Computed values

formula & space group & case & theory & result \\
\hline
monoclinic AuCuNiSr & #7 & SL with (m, n) = (2, 2) & PET-OMat-S (machine-learned potential) & mean atomic volume 21 Å3/atom \\
trigonal RhAgS$_{2}$ & #156 & - & r2SCAN & energy above hull (E$_{hull}$) 60 meV atom⁻¹; cohesive energy E$_{c}$ 3.96 eV/atom; ρ 6.29 g cm⁻³ \\